Computed values

With r2SCAN+D3, we obtain for jeppeite (K2Ti6O13) a cell volume V of 527.1 Å³, a number of atoms in the cell of 42 and a volume per atom of 12.55 Å³.
With r²SCAN, we obtain for monoclinic Cu3ScO3 [P2/c] a conventional cell volume of 169.5 Å³, a number of formula units Z of 2 and a volume per atom of 12.11 Å³.
With r²SCAN, we obtain for orthorhombic Li3B2O4F [Ibam] a unit cell volume of 358.8 Å³ and a number of formula units Z of 4.
Calculations on trigonal IrAl3 [P-3m1] with GGA-PBEsol yield a conventional cell volume of 60.52 Å³ and a number of formula units Z of 1.
Calculations on orthorhombic HfTe5 [Cmcm] with r2SCAN+rVV10 yield a cell volume V of 810.0 Å³, a number of atoms in the cell of 24 and a volume per atom of 33.75 Å³.
Calculations on Li2HfTiRh2Ge2 [P-4m2] with r²SCAN yield a unit cell volume (8 atoms) of 113.8 Å³.
With LDA, we obtain for h-ScN [P63/mmc] a cell volume V of 51.52 Å³, a number of atoms in the cell of 4 and a volume per atom of 12.88 Å³.
With r²SCAN, we obtain for tetragonal BaMgGa3 [I-4m2] a cell volume V of 236.7 Å³, a number of atoms in the cell of 10 and a volume per atom of 23.67 Å³.
Calculations on trigonal Rb4GaNbF12 [P-3m1] with PET-MAD-S 1.6 (machine-learned potential) yield a unit cell volume (Z = 1) of 307.1 Å³.
Calculations on trigonal Ba2H3I [P-3m1] with r2SCAN+rVV10 yield a conventional cell volume of 139.4 Å³, a number of formula units Z of 1 and a volume per atom of 23.23 Å³.
With GGA-PBE, we obtain for trigonal Be4CrAl [P-3m1] a cell volume of 113.9 Å³ and a number of formula units Z of 2.
Calculations on tetragonal Mg2Ag6Sb [P42/mnm] with r²SCAN yield a conventional cell volume (18 atoms) of 331.2 Å³.